Calculated properties

At the r2SCAN+rVV10 level, CClPa2 in R-3m (remark: the magnetic order is undecided) shows a magnetic moment per formula unit of 0.23 μB.